Simulation summary

Hf3CoRu2 (space group P4/mmm) by r²SCAN → C11 355 GPa, C12 105 GPa, C13 110 GPa, C33 315 GPa, C44 84.4 GPa, C66 83.6 GPa